According to r²SCAN, BaGeSi in Pmn2₁ has a net magnetization of 0.00 μB per atom.
According to r²SCAN, Pr₄Ga₂O₉ in P2₁/c (remark: 4f moments left out) has a net magnetization of 0.00 μB per atom.
According to r2SCAN+rVV10, RbKEu2As2 in P4mm has a net magnetization of 2.33 μB per atom.
According to r²SCAN, ZnGeF4 in P-1 has a net magnetization of 0.00 μB per atom.
According to r²SCAN, BaLa₂Ru in R3m has a net magnetization of 0.01 μB per atom.
At the AM05 level, Nb₃CrC₄ in Pm3̄m ((001)-plane biaxial strain: +2%, cell clamped out of plane) shows a net magnetization of 0.26 μB per atom.
According to HSE, TiCo₂Al₂ in I4/mmm (remark: doubtful: it relaxed to a cell whose proportions differ from the given one's by over 8%) has a net magnetization of 0.68 μB per atom.
At the HSE level, the (100) surface of InCrO3 in Pnma (8.0 Å film) (remark: not the ground state) shows a net magnetization of 0.60 μB per atom.